[r²SCAN] hexagonal Mn4RhSb4 [P63/mmc]: total spin moment = 15.69 μB per formula unit
[r²SCAN] tetragonal SmSF [P4/nmm] (remark: 4f moments left out): net magnetisation = 0.00 μB per formula unit
[r²SCAN] rhombohedral TmTa2Pt15Sn2 [R-3m] (remark: 4f moments left out): total spin moment = 0.00 μB per formula unit
[r²SCAN+rVV10] monoclinic Ni2Cr2Se5 [C2/m]: net magnetisation = 0.00 μB per formula unit
[r²SCAN] cubic perovskite CaNiH3: magnetic moment = 0.00 μB per formula unit
[r²SCAN] wurtzite MnO [P63mc]: net moment = 0.00 μB/formula unit
[r²SCAN] trigonal Mg4Sb2O9 [P-3c1]: total spin moment per formula unit = 0.00 μB
[r²SCANh] orthorhombic sodium perrhenate (NaReO4) [Cmcm]: net moment per formula unit = 0.00 μB
[r²SCAN] orthorhombic BaY2TiO6 [Cmc21]: net moment m per formula unit = 0.00 μB
[r²SCAN] orthorhombic Ca2CoRh2 [Immm]: total magnetic moment = 0.00 μB/formula unit
[MS2] TiPd2Co [P4/mmm]: net moment = 0.84 μB/formula unit
[r²SCAN] MgTi4Ni5Pd10 [P4/m] (remark: the magnetic order is undecided): total spin moment = 0.61 μB/formula unit
[r²SCAN+U] triclinic CuMn2(PO4)3 [P-1]: net moment m per formula unit = 0.00 μB
[HISS] cubic MnBiO3 [Pm-3m] (remark: another spin order may be lower): total spin moment = 4.0 μB/formula unit
[r²SCAN+rVV10] Cs3US4 [P2/c]: net magnetic moment = 0.00 μB/formula unit
[r²SCAN] triclinic barium metaniobate (BaNb2O6) [P-1]: total spin moment = 0.00 μB per formula unit
[r²SCAN] tetragonal Sc4TiCd5 [P4/mmm] (remark: another spin order may be lower): magnetic moment = 1.57 μB per formula unit
[vdW-DF-cx] pyrite-type NiS2 [Pa-3] (remark: in its own antiferromagnetic order): magnetic moment per formula unit = 0.00 μB
[GGA-PBEsol] Ti2SbP [P63/mmc]: net magnetic moment = 0.00 μB/formula unit
[HSE] orthorhombic Ag2BiF5 [Pnma]: magnetic moment per formula unit = 0.00 μB
[r²SCAN] Ca2MnAl3 [C2]: magnetic moment = 0.00 μB per formula unit
[LDA] tau-manganese aluminum [P4/mmm] (remark: other calculations of this phase find no net moment): net magnetic moment = 2.28 μB per formula unit
[r²SCANh] YTa3N6 [P21/m]: total spin moment = 0.00 μB/formula unit
[GGA-PBEsol] trigonal Mg8Hf3BiN2 [P-3m1]: net moment per formula unit = 0.00 μB
[optB86b-vdW] rhombohedral TiPS3 [R-3] (remark: doubtful): net moment = 0.39 μB/formula unit
[PBEsol+SOC] tetragonal LaCo2Ga2B [P4/mmm]: net moment per formula unit = 1.45 μB
[r²SCAN+U] monoclinic cobalt dititanate (CoTi2O5) [C2/c]: net moment = 0.00 μB/formula unit
[GGA-PBE] monoclinic MgMnSeTe [Pm]: magnetic moment = 0.00 μB/formula unit
[TM] CrCdO2 [R-3m] (remark: another spin order may be lower): magnetic moment per formula unit = 2.52 μB
[r²SCAN] HgFe5O8 [I-4m2] (remark: another spin order may be lower): net magnetic moment = 4.19 μB/formula unit
[GGA-PBE] trigonal In2CeAs2 [P-3m1] (remark: another spin order may be lower): total spin moment = 1.19 μB/formula unit
[GGA-PBEsol] orthorhombic Cd2MnS3 [Imm2] (remark: another spin order may be lower): net magnetic moment = 5.00 μB per formula unit